First-principles data

compound, symmetry, functional, remark, result
rhombohedral GdNiSn4Ge2, R-3m, MACE-MPA-0 (machine-learned potential), -, cell volume V (hexagonal axes) 576.2 Å³; number of atoms in the cell 24
tetragonal Mg2NiCo2Se5, P-4m2, DFT (r2SCAN), -, cell volume V (Z = 2) 455.4 Å³
triclinic C6H17GeN3S3, P-1, r²SCAN+rVV10, -, cell volume V 573.0 Å³; number of formula units Z 2
Bi4As2Se3S, Cm, HISS, -, cell volume V 552.1 Å³; number of formula units Z 2; volume per atom 27.61 Å³
rock salt KCl, Fm-3m, MACE-MPA-0 (machine-learned potential), -, cell volume V (8 atoms) 261.7 Å³
FeB-type MnB, -, MACE-MPA-0 (machine-learned potential), -, cell volume V 63.77 Å³; number of atoms in the cell 8
orthorhombic BaSr5Sn2Te8, Amm2, hybrid DFT (HSE06), -, cell volume V 1200 Å³; number of formula units Z 2
tetragonal WPd2Ag, P4/mmm, DFT (PBEsol), -, cell volume V 60.80 Å³; number of formula units Z 1; volume per atom 15.20 Å³
orthorhombic Sc3Pd, Immm, DFT (PBEsol), -, cell volume V (Z = 2) 162.2 Å³
tetragonal SrMgHgN2, I4mm, MACE-MPA-0 (machine-learned potential), -, cell volume V (Z = 2) 176.5 Å³
tetragonal Zr2PdH2, I4/mmm, HISS, doubtful: it relaxed to a cell whose proportions differ from the given one's by over 8%, cell volume V 129.2 Å³; number of formula units Z 2
orthorhombic In3NSb2, Immm, rev-vdW-DF2, -, cell volume V (12 atoms) 280.7 Å³
BeZn2PbTe4, P-42m, DFT (r2SCAN), -, cell volume V 249.9 Å³; number of atoms in the cell 8
tetragonal MgHgI4, P-4m2, PBE+D3(BJ), -, cell volume V 239.6 Å³; number of formula units Z 1
Sb4SiSe8, F-43m, MACE-MPA-0 (machine-learned potential), -, cell volume V 1606 Å³; number of formula units Z 4
BaTe, Pm-3m, PET-MAD-S 1.6 (machine-learned potential), -, cell volume V (Z = 1) 75.86 Å³
hexagonal IrAgZn4Si2, P-6m2, vdW-DF-cx, -, cell volume V 122.9 Å³; number of formula units Z 1
triclinic ZnHPO4·H2O, P-1, r²SCAN+rVV10, -, cell volume V 561.0 Å³; number of atoms in the cell 60
rhombohedral TaMoSi2N5, R3m, DFT (r2SCAN), -, "cell volume V (hexagonal axes, Z = 3) 285.7 Å³"
CaMgSn3O8, P63mc, hybrid DFT (HSE06), -, cell volume V (Z = 2) 344.8 Å³; volume per atom 13.26 Å³
triclinic CsV2Br8, P-1, r²SCAN+U+rVV10, -, cell volume V (Z = 1) 371.2 Å³
cubic IrCu, Pm-3m, optB88-vdW, -, cell volume V (2 atoms) 26.70 Å³
InSb-I, -, DFT (PBE), -, cell volume V 292.4 Å³; number of atoms in the cell 8; volume per atom 36.55 Å³
Nb2Pt2S4TeSe3, P1, rev-vdW-DF2, doubtful: it relaxed to a cell whose proportions differ from the given one's by over 8%, cell volume V 250.9 Å³; number of atoms in the cell 12; volume per atom 20.91 Å³